Computed values

Na2CrO4 (sodium chromate) (#63); r2SCAN; Na-projected mean phonon frequency 174 cm⁻¹; Cr-projected mean phonon frequency 449 cm⁻¹; O-projected mean phonon frequency 428 cm⁻¹